r²SCAN+rVV10 run on copper gold vanadium telluride CuAu2VTe4 (P-42m) finished: rigidity modulus = 17 GPa, elastic modulus = 44 GPa
r²SCAN run on intermetallic CaCu9Zn4 (I4/mcm) finished: rigidity modulus = 32 GPa, elastic modulus = 87 GPa
PBEsol run on TiMo2In2C2 (P63/mmc) finished: rigidity modulus = 86 GPa, elastic modulus = 221 GPa
r²SCAN run on intermetallic CrNi6Zn (P4/mmm) finished: rigidity modulus = 94.2 GPa, elastic modulus = 243 GPa, lateral contraction ratio ν = 0.29, D_calc = 8.91 g/cm³, modulus of hydrostatic compression = 195 GPa, elastic anisotropy index Aᵁ = 0.78
r²SCAN run on chromium nickel antimonide CrNiSb2 (P-3m1) finished: rigidity modulus = 49.5 GPa, elastic modulus = 126 GPa, lateral contraction ratio ν = 0.27, D_calc = 7.65 g/cm³, modulus of hydrostatic compression = 90.4 GPa, elastic anisotropy index Aᵁ = 0.23
r²SCAN run on ordered Ba0.5Sr0.5ZnSi (P-3m1) finished: rigidity modulus = 38.8 GPa, elastic modulus = 93.0 GPa, lateral contraction ratio ν = 0.20, D_calc = 4.50 g/cm³, modulus of hydrostatic compression = 51.1 GPa, elastic anisotropy index Aᵁ = 0.28
r²SCAN run on Ti4PdIn5 (P4/mmm) finished: rigidity modulus = 55.9 GPa, elastic modulus = 141 GPa, lateral contraction ratio ν = 0.26, D_calc = 7.68 g/cm³, modulus of hydrostatic compression = 97.1 GPa, elastic anisotropy index Aᵁ = 0.64
r²SCAN run on CaGe2O5 (Pbam) finished: rigidity modulus = 92.3 GPa, elastic modulus = 234 GPa, lateral contraction ratio ν = 0.27, D_calc = 5.08 g/cm³, modulus of hydrostatic compression = 162 GPa, elastic anisotropy index Aᵁ = 0.22 [experiment: CaGe2O5 (phase not stated): density = 4.86 g/cm³]